Computed values

With rev-vdW-DF2, we obtain for Ca3Cu2O4Br2 (I4/mmm) a volume of the conventional unit cell of 349.8 Å³ and a number of atoms in the cell of 22.
With r²SCAN, we obtain for SnGeSe4 (Cmmm) a volume of the unit cell of 309.4 Å³ and a number of formula units Z of 2.
With r²SCAN+rVV10, we obtain for CuGaSnS4 (I-4) a unit cell volume (14 atoms) of 301.1 Å³ and a volume per atom of 21.51 Å³.
With r²SCAN+D3(BJ), we obtain for ScHBrI (R3m) a conventional cell volume (hexagonal axes, Z = 3) of 258.1 Å³ and a volume per atom of 21.50 Å³.
Calculations on Y2Sc6AlInN10 (P1) with PET-OMAD-S (machine-learned potential) yield a unit-cell volume of 233.7 Å³, a number of formula units Z of 1 and a volume per atom of 11.69 Å³.
Calculations on Zn7SeTe6 (R-3m) with LDA yield a cell volume (hexagonal axes) of 910.1 Å³ and a number of formula units Z of 3.
Calculations on Ba2PtAs2 (C2/m) with PBEsol yield a unit cell volume of 558.8 Å³ and a number of atoms in the cell of 20.
With PET-OMat-S (machine-learned potential), we obtain for SrMg2As2 (P-3m1) a unit cell volume of 127.7 Å³ and a number of atoms in the cell of 5.
Calculations on ScSbSe3 (P2_1/m) with LDA yield a unit cell volume of 249.9 Å³, a number of formula units Z of 2 and a volume per atom of 24.99 Å³.
With HISS, we obtain for Mg4Sc4CoNi (Cmmm) a conventional cell volume (Z = 2) of 414.1 Å³.
Calculations on Cu2TlSe2 (I4/mmm) with PBEsol yield a unit cell volume of 201.8 Å³ and a number of atoms in the cell of 10.
Calculations on BaMgGaSn2 (I-4m2) with LDA yield a conventional cell volume (Z = 2) of 270.9 Å³.